First-principles data

LDA+U run on Na2TiF6 (sodium fluorotitanate) in #162, with the lattice vectors of Na2ZrF6 finished: computed band gap = 5.29 eV
DFT (r2SCAN) run on Ca5Al2Si2N8 in Pbcn finished: average second-order on-site IFC of Ca atoms = 125 N/m, average second-order on-site IFC of Al atoms = 360 N/m, average second-order on-site IFC of Si atoms = 543 N/m, average second-order on-site IFC of N atoms = 275 N/m